Calculated properties

When tetragonal SnPtRuSc in #119 is calculated with rev-vdW-DF2, the unit cell volume is 137.6 Å³ and the number of atoms in the cell is 8. We ran DFT-r2SCAN on trigonal PbNaCsF₆ in #149 and found that its unit cell volume (Z = 1) is 192.2 Å³. We ran DFT-PBEsol on tetragonal Al₄Co₃Fe in #123 and found that its unit cell volume (8 atoms) is 90.37 Å³ and its volume per atom is 11.30 Å³. When marcasite iron(II) disulfide is calculated with DFT-r2SCAN, the unit cell volume is 80.84 Å³ and the number of atoms in the cell is 6. We ran EAM (force field) on rhombohedral AlCu₂Ni in #166 and found that its unit cell volume (hexagonal axes, Z = 3) is 153.2 Å³. We ran DFT-r2SCAN on ScFeCoB2 in I-4m2 and found that its unit cell volume is 102.7 Å³ and its number of formula units Z is 2. When cubic Cu₄PdEr in #216 is calculated with SevenNet-0 (machine-learned potential), the unit cell volume is 347.6 Å³, the number of formula units Z is 4 and the volume per atom is 14.48 Å³. When YScGaN3 in Pm is calculated with DFT-PBE, the unit cell volume is 147.4 Å³ and the number of formula units Z is 2.